Computed values

formula; symmetry; method; remark; NLO coefficient d14 [pm/V]; NLO coefficient d31 [pm/V]
Cu2ZnSiSe4; I-4; DFT-r2SCAN; signs depend on the cell's orientation; -26.1; -23.2